RbK2TaTe4 (I-42m) by r²SCAN+rVV10 -> mean electron mass 0.93 electron masses
triclinic C$_{26}$H$_{20}$B$_{2}$Cl$_{2}$N$_{4}$O$_{4}$ (P-1) by r²SCAN+rVV10 -> mean electron mass 8.90 electron masses
monoclinic ZnGeF$_{4}$ (C2/c) by r²SCAN+rVV10 -> mean electron mass 0.65 electron masses
orthorhombic La$_{2}$AuScTe$_{5}$ (Cmc2$_{1}$) by r²SCAN+rVV10 -> mean electron mass 0.58 electron masses
Fr2BaAm2O7 (I4/mmm) by r²SCAN -> mean electron mass 4.10 electron masses
Al4CO4 (Cmc21), +2.25% shear strain between [010] and [100] by LAK -> mean electron mass 0.40 electron masses
Hf2Pt3S7Se3 (Cm), sheet, 1 layer by rVV10 -> mean electron mass 0.48 electron masses
orthorhombic Pb$_{2}$MgSe$_{3}$ (Immm), under biaxial strain of +3% in the (001) plane, other dimensions fixed by r²SCAN -> mean electron mass 0.22 electron masses